Simulation summary

Crystal & Space group & Case & Theory & Orientation-averaged phonon thermal conductivity at 300 K [W/mK] & 300 K lattice thermal conductivity (LTC) transverse to the c axis [W/mK] & Lattice thermal conductivity parallel to c (300 K) [W/mK] & Direction-averaged lattice contribution to the thermal conductivity at 300 K with every element isotopically pure [W/mK] \\
\hline
GeSi$_{2}$ & P-3m1 & biaxial ε$_{∥}$ = -1.5%, (0001) plane & PET-OMat-S (machine-learned potential) & 67.22 & 74.68 & 52.29 & 77.47 \\